r2SCAN meta-GGA predicts that Cu6Zn3Ga (P21/m) has a net spin moment of 0.0 μB per atom. r2SCAN meta-GGA predicts that Mg2ZrCu (P4mm) has a net spin moment of 0.2 μB per atom. r2SCAN meta-GGA predicts that Fe2RhPt6 (C2/m) has a net spin moment of 1.1 μB per atom. r2SCAN meta-GGA gives Re6Mn23 (Fmm2) a net spin moment of 0.0 μB per atom. r2SCAN+rVV10 predicts that C12H16F6N2O4V2 (P-1) has a net spin moment of 0.0 μB per atom. r2SCAN+U gives rutile CrO2 (P42/mnm) a net spin moment of 0.7 μB per atom. When it is measured, the saturation moment per atom is 0.67 μB (approximate). r2SCAN meta-GGA predicts that MnCu2Al3 (P4/mmm) has a net spin moment of 0.5 μB per atom. r2SCAN meta-GGA gives TiTaCNBr2 (Pmm2) a net spin moment of 0.0 μB per atom.